DFT results

MnIrSi (Pnma, no. 62)
functional: DFT (r2SCAN)
bulk modulus: 181 GPa

RhPt2AlGa (Cmmm), 1 + 1 superlattice
functional: PET-OMat-S (machine-learned potential)
bulk modulus: 175 GPa

CaCuCrSe$_3$ (P2$_1$/m, no. 11)
functional: DFT (r2SCAN)
bulk modulus: 59 GPa

TiCoSi (Pnma, no. 62)
functional: DFT (r2SCAN)
bulk modulus: 186 GPa